First-principles data

[r2SCAN+rVV10] triclinic C26H30N2NiO4P2S4 (P-1, triclinic): mean Bader charge (S) = -0.95 e
[DFT-r2SCAN] monoclinic V3WMo (C2/m, monoclinic): mean Bader charge (V) = 0.54 e, mean Bader charge (W) = -0.96 e, mean Bader charge (Mo) = -0.66 e
[r2SCAN+U] monoclinic Sr8V6O19 (C2, monoclinic): mean Bader charge (Sr) = 1.60 e, mean Bader charge (V) = 2.07 e, mean Bader charge (O) = -1.33 e
[DFT-r2SCAN] hexagonal Y2ZrZn6 (P6/mmm, hexagonal): mean Bader charge (Y) = 1.61 e, mean Bader charge (Zr) = 1.39 e, mean Bader charge (Zn) = -0.77 e